Simulation summary

crystal & space group & functional & electron effective mass [m_e] \\
\hline
SrCoHf2N4 & Cmcm & r2SCAN & 1.00 \\